When CsCuPTeSe2 (#14) is calculated with r2SCAN, the cell volume is 747.1 Å³, the number of atoms in the cell is 24 and the volume per atom is 31.13 Å³.
We ran HSE06 on Ba2Pt2Pd2P3 (I-4m2) and found that its unit-cell volume is 362.6 Å³ and its number of formula units Z is 2.
We ran PET-OMAD-S (machine-learned potential) on K3La2YTe6 (#12) and found that its cell volume V (24 atoms) is 877.3 Å³.
We ran PBEsol on LiCaCrF6 (P-31c) and found that its conventional cell volume is 218.5 Å³, its number of formula units Z is 2 and its volume per atom is 12.14 Å³.
We ran r2SCAN on Dy5Ge3C (#193) and found that its volume of the conventional unit cell (Z = 2) is 401.6 Å³.
When Cs4NiPdO4 (#12) is calculated with r²SCAN+rVV10, the volume of the unit cell (20 atoms) is 384.0 Å³.
When Ba2Cd2As2O (#139) is calculated with MACE-MPA-0 (machine-learned potential), the unit cell volume is 367.8 Å³ and the number of atoms in the cell is 14.
We ran r2SCAN on beta-Zr2N2S and found that its unit cell volume (Z = 2) is 145.8 Å³ and its volume per atom is 14.58 Å³.
When Ti2V3Cr (R-3m) is calculated with r2SCAN, the unit-cell volume (hexagonal axes, Z = 3) is 264.8 Å³.
When Hg3S2Se (#115) is calculated with PBEsol, the unit cell volume (12 atoms) is 317.8 Å³.
When Ti3O (#155) is calculated with PBEsol, the unit-cell volume (hexagonal axes, Z = 12) is 636.0 Å³.
We ran PBEsol on CdBeSSe (P3m1) and found that its volume of the conventional unit cell (12 atoms) is 247.5 Å³ and its volume per atom is 20.63 Å³.